Simulation summary

Imm2 Cu2SnTe3(010) on I-42d MgGeAs2(100)
functional: r²SCAN+rVV10
remark: this method failed a lab check: work of separation
ideal work of separation (W_sep): 0.62 J/m²